Calculated properties

Calculations on Au1 Cu2 La3 [P-3m1] with r2SCAN meta-GGA yield a wavelength of the reflectance dip of 690 nm and a reflectance at the dip of 52 %. Calculations on Mn1 Pt2 W1 [P4/mmm] with r2SCAN meta-GGA yield a wavelength of the reflectance dip of 490 nm and a reflectance at the dip of 55 %. Calculations on Al8 Cu4 Hf1 [I4/mmm] with r2SCAN meta-GGA yield a wavelength of the reflectance dip of 450 nm and a reflectance at the dip of 60 %. With r2SCAN meta-GGA, we obtain for Ca1 In1 Rh2 [Fm-3m] a wavelength of the reflectance dip of 670 nm and a reflectance at the dip of 48 %. Calculations on Cl1 H3 Pu2 [P-3m1] with r2SCAN meta-GGA yield a wavelength of the reflectance dip of 390 nm and a reflectance at the dip of 15 %. Calculations on Ag3 Al4 [R3m] with r2SCAN meta-GGA yield a wavelength of the reflectance dip of 610 nm and a reflectance at the dip of 80 %. Calculations on B4 Sc1 Y1 [P6/mmm] with r2SCAN meta-GGA yield a wavelength of the reflectance dip of 540 nm and a reflectance at the dip of 33 %. Calculations on BaCuAuP [P4/nmm] with r2SCAN meta-GGA yield a wavelength of the reflectance dip of 530 nm and a reflectance at the dip of 28 %. Calculations on Al8 Ca3 [Immm] with r2SCAN meta-GGA yield a wavelength of the reflectance dip of 610 nm and a reflectance at the dip of 55 %. With r2SCAN+rVV10, we obtain for SrLaTe2 [R-3m] a wavelength of the reflectance dip of 590 nm and a reflectance at the dip of 11 %. With r2SCAN meta-GGA, we obtain for Ca2 Cu1 Ga3 Ge4 [P-4m2] a wavelength of the reflectance dip of 600 nm and a reflectance at the dip of 55 %. Calculations on Au1 Ru1 Sc2 [P4/mmm] with r2SCAN meta-GGA yield a wavelength of the reflectance dip of 560 nm and a reflectance at the dip of 39 %.